DFT results

Within PBEsol+DMFT, Zr2Mo2C3 [R-3m] is found to have a Sommerfeld constant of 7.378 mJ/(mol K²).
Sc₂Fe₃Ir [R3̄m] was studied in PBEsol+DMFT, where its Sommerfeld constant equals 52.050 mJ/(mol K²).
Within PBEsol+DMFT, WRuB₄ [P6̄m2] is found to have a Sommerfeld constant of 4.704 mJ/(mol K²).
Within PBEsol+DMFT, RuCuZn2 [P4/mmm] is found to have a Sommerfeld constant of 7.020 mJ/(mol K²).